Formula, Space group, Theory, Bi³⁺ A-band absorption energy [eV]
trigonal ScNa3Br6, P-31c, "r²SCAN with spin-orbit coupling, ΔSCF scaled to measurement", 3.18